We ran PBEsol, with HSE06's band energies on nordenskiöldine (B$_{2}$CaO$_{6}$Sn) (carriers: electrons) and found that its DOS effective mass m*$_{d}$ of electrons with HSE06 band energies is 0.73 m_0.